Computed values

formula & symmetry & case & functional & remark & result & experiment \\
\hline
Y$_{3}$O$_{3}$S & #148 & - & r²SCAN & - & rigidity modulus 61.2 GPa; modulus of elasticity 155 GPa; transverse contraction ratio 0.27; volumetric mass density 4.75 g cm⁻³; inverse volume compressibility 112 GPa; Ranganathan–Ostoja-Starzewski anisotropy index 0.11 & - \\
In$_{2}$Se$_{3}$ (indium(III) selenide) & #164 & - & HSE & - & ion-clamped dielectric constant 8.37; refractive index (RI) 2.89; birefringence 0.432; sub-bandgap reflectance 0.236; optical polarizability 21.9 Å³ per formula unit & In2Se3 (phase not stated): electronic permittivity = 9.53 \\
Zr$_{2}$PdNiCu$_{2}$Ga$_{2}$ & #115 & neutral antisite Ni on the Ga sublattice, 32 atoms per supercell & r²SCAN+rVV10 & - & DOS near E$_{F}$ (about ±0.4 eV) 0.453 states/eV per atom & - \\
HfSiC$_{2}$ & #8 & - & CAM-B3LYP & - & calculated bandgap energy 4.71 eV & - \\
Zr3MnIr2 & P4/mmm & - & r²SCAN & - & avg. Bader vol. (Zr) 14.1 Å³; avg. Bader vol. (Mn) 19.4 Å³; avg. Bader vol. (Ir) 23.5 Å³ & - \\
a-Al$_{2}$HfO$_{5}$ & - & As atom occupying an Al site, mean across sites & HSE & this method missed its lab check; a learned potential made the glass; only 3 of 6 sites gave a value & vertical (Franck–Condon) 0 → -1 transition level above the VBM 6.08 eV; vertical trap depth below the conduction band edge for q = 0 → -1 -0.21 eV & - \\
Ta$_{3}$Fe$_{8}$In & #156 & - & r²SCAN & - & net spin moment μ$_{S}$ from a spin-orbit calculation 16.21 μB per formula unit & - \\
pyrochlore lutetium titanate & - & P = 1.5 GPa & r²SCAN & without LO-TO splitting & highest Γ-point phonon frequency 809 cm-1 & - \\